compound  symmetry  theory  remark  result
rubidium iridium germanide (RbIrGe)  P4/nmm  vdW-DF3-opt2  -  unit-cell volume 152.6 Å³; number of atoms in the cell 6
potassium azide  R-3m  r2SCAN meta-GGA  -  unit-cell volume (hexagonal axes, 12 atoms) 243.1 Å³
cadmium silicon diarsenide  Aem2  DFT (PBEsol)  -  unit-cell volume 767.9 Å³; number of atoms in the cell 32; volume per atom 24.00 Å³
intermetallic GaSn3  Fm-3m  DFT (PBE)  -  unit-cell volume (16 atoms) 413.1 Å³; volume per atom 25.82 Å³
zinc telluride  P63/mmc  PET-MAD-S 1.6 (machine-learned potential)  -  unit-cell volume 95.64 Å³; number of atoms in the cell 4
Cd3Zn3Te3SSe2  Cm  r2SCAN meta-GGA  -  unit-cell volume 669.3 Å³; number of atoms in the cell 24
WPo3Se8  R-3m  rev-vdW-DF2  -  unit-cell volume (hexagonal axes, 36 atoms) 1030 Å³
LaBr2I  P21/m  HSE06 hybrid DFT  -  unit-cell volume (8 atoms) 273.9 Å³
intermetallic Y3Rh2Al9  Immm  r2SCAN meta-GGA  -  unit-cell volume (28 atoms) 510.4 Å³; volume per atom 18.23 Å³
V3HfCN3  I4mm  HSE06 hybrid DFT  -  unit-cell volume 150.9 Å³; number of formula units Z 2
antiferroelectric potassium cyanide  -  r2SCAN-L  -  unit-cell volume (Z = 2) 131.5 Å³
TiIrRhGa  I-4m2  r2SCAN+SOC  -  unit-cell volume 113.4 Å³; number of atoms in the cell 8
tin hafnium oxide (SnHfO3)  Pm-3m  MS0  -  unit-cell volume 68.98 Å³; number of atoms in the cell 5; volume per atom 13.80 Å³
cobalt rhodium oxide (CoRh3O8)  R-3m  HSE06+D3(BJ)  doubtful  unit-cell volume (hexagonal axes) 392.5 Å³; number of formula units Z 3; volume per atom 10.90 Å³
scandium ruthenium boride (Sc2RuB6)  Pmma  DFT (PBE)  -  unit-cell volume 172.6 Å³; number of atoms in the cell 18
hafnium cobalt nickel phosphide (Hf3CoNi2P3)  Amm2  DFT (PBE)  -  unit-cell volume 252.7 Å³; number of atoms in the cell 18
Cd3SnSF6  R3m  r2SCAN+rVV10  -  unit-cell volume (hexagonal axes, Z = 3) 496.3 Å³
NaBa2O(BO3)  C2/c  r2SCAN meta-GGA  -  unit-cell volume 508.8 Å³; number of formula units Z 4; volume per atom 15.90 Å³
aluminium oxide  R-3  rigid-ion Morse (force field)  -  unit-cell volume (hexagonal axes, Z = 6) 258.8 Å³; volume per atom 8.627 Å³
CrCuAl2  P4/mmm  r2SCAN meta-GGA  -  unit-cell volume 54.28 Å³; number of atoms in the cell 4
CaYRu4  F-43m  r2SCAN meta-GGA  -  unit-cell volume 428.6 Å³; number of atoms in the cell 24
calcium nickel carbide (Ca4Ni3C5)  C2/m  r2SCAN+rVV10  -  unit-cell volume (Z = 2) 368.6 Å³
copper chromium oxide (CuCr4O12)  C2  r2SCAN+U  -  unit-cell volume 466.5 Å³; number of atoms in the cell 34
intermetallic Dy4Tl5  P63/mcm  r2SCAN+rVV10  -  unit-cell volume (Z = 2) 478.4 Å³